Li2Se2O7 in Pnma, orthorhombic by r²SCAN -> electron effective mass along a 0.68 m0, me*[001] 0.81 m0, electron effective mass along b 1.0 m0
H3PO4 in P21/c, monoclinic by r2SCAN+rVV10 -> electron effective mass along b 0.51 m0, electron mass in a direction 19° away from the perpendicular to the b–c plane 0.53 m0, conduction-band effective mass at 19° from the c axis 0.55 m0
AcCdSbO in P4/nmm, tetragonal by r²SCAN -> ab-plane effective electron mass 0.16 m0, me*[001] 1.4 m0
NaUO2F2 in P21/c by r2SCAN+U -> me*[001] 3.0 m0
PtSn3S8 in R-3m, rhombohedral by r2SCAN+rVV10 -> ab-plane effective electron mass 0.45 m0, me*[001] 0.58 m0
BaMg2Se3 in Immm by r2SCAN+rVV10 -> electron effective mass along a 0.36 m0, me*[001] 0.42 m0, electron effective mass along b 0.59 m0
Cs2Ho2HfTe6 in C2/m by r2SCAN+rVV10 -> electron effective mass along b 0.31 m0, conduction-band effective mass along the bc-plane normal 0.69 m0, me*[001] 1.6 m0
Sr2Ag2TeSeF2 in P4mm, tetragonal by r²SCAN -> ab-plane effective electron mass 0.28 m0, me*[001] 0.38 m0
CaBiS2Cl in C2/m, monoclinic by r2SCAN+rVV10 -> electron effective mass along b 0.20 m0, conduction-band effective mass at 7° from the c axis 0.69 m0, electron mass in a direction 7° away from the perpendicular to the b–c plane 2.6 m0
LaSbS3 in P21/c by r2SCAN+rVV10 -> electron effective mass along b 0.81 m0, electron mass in a direction 18° away from the perpendicular to the b–c plane 1.1 m0, conduction-band effective mass at 18° from the c axis 3.1 m0
Cs2NaTiF6 in C2/m by r2SCAN+U -> electron effective mass along b 38 m0
CaSbF5 in C2/c, monoclinic by r²SCAN -> me*[001] 0.63 m0, electron effective mass along b 4.3 m0
K2SiS4 in C2/m, monoclinic by r2SCAN+rVV10 -> electron mass in a direction 13° away from the perpendicular to the b–c plane 0.97 m0, electron effective mass along b 1.1 m0, conduction-band effective mass at 13° from the c axis 3.3 m0
C13H10AgF3N4O3S in P-1, triclinic by r2SCAN+rVV10 -> electron effective mass along [1−1−1] 0.45 m0, electron effective mass along a direction 15° from [11−1] 6.3 m0
MnInO3 in P63/mmc by r2SCAN+U -> ab-plane effective electron mass 0.98 m0, me*[001] 0.53 m0
BaLaCdTaO6 in Cm, monoclinic by r²SCAN -> electron effective mass along b 0.87 m0, effective electron mass at 16° to the a direction 2.9 m0, effective electron mass at 16° to the ab-plane normal 7.2 m0